Calculated properties

CoAgZn6 (P4/mmm, no. 123) / r²SCAN / total magnetic moment per formula unit: 1.33 μB
LaCuOSe (P4/nmm, no. 129) / r²SCAN / total magnetic moment per formula unit: 0.00 μB
Ta2NiS6 (C2/m, no. 12) / r²SCAN+rVV10 / total magnetic moment per formula unit: 0.00 μB
K2MgBr4 (I4/mmm, no. 139) / r²SCAN / total magnetic moment per formula unit: 0.00 μB
LaMo3(BO3)4 (R32, no. 155) / r²SCAN+U / total magnetic moment per formula unit: 0.00 μB
LaNiO4 (P-1) / PBEsol+SOC (remark: other calculations of this phase find no net moment) / total magnetic moment per formula unit: 0.98 μB
NpNi4Si (Cmmm, no. 65) / r²SCAN (remark: the magnetic order is undecided) / total magnetic moment per formula unit: 3.39 μB
CoRuO4 (I4_1md, no. 109) / r²SCAN+U / total magnetic moment per formula unit: 0.28 μB